First-principles data

LaPtGe2 (space group Immm) / r²SCAN / magnetic moment: 0.00 μB per formula unit
CsPuWO6 (space group Imma) / r²SCAN / magnetic moment: 0.00 μB per formula unit
V4W2MnFe (space group Pmm2) / r²SCAN (remark: doubtful: the cells may be in different spin or electronic states, so their differences needn't come from the stated change; another spin order may be lower) / magnetic moment: 0.80 μB per formula unit
Y5Fe2Te2 (space group Cmcm) / r²SCAN / magnetic moment: 0.00 μB per formula unit
CuAl2-type Fe2B / r2SCAN+D3 / magnetic moment: 4.6 μB per formula unit
Ti3Au2In (space group P4/mmm) / HSE06 (remark: other calculations of this phase find no net moment) / magnetic moment: 2.92 μB per formula unit
Ba2TiO4 (space group Fmm2) / r²SCAN / magnetic moment: 0.00 μB per formula unit
Ti5MoBi2 (space group I4/mmm) / r²SCAN / magnetic moment: 0.00 μB per formula unit
RbClO4 (space group I-4) / r2SCAN+rVV10 / magnetic moment: 0.00 μB per formula unit
La2CoN2 (space group I4/mmm) / r²SCAN (remark: the magnetic order is undecided) / magnetic moment: 0.00 μB per formula unit
CoAg2CuIn2 (space group P3m1) / optB86b-vdW (remark: another spin order may be lower) / magnetic moment: 1.04 μB per formula unit
CsAgF6 (space group R-3) / r2SCAN+rVV10 / magnetic moment: 0.00 μB per formula unit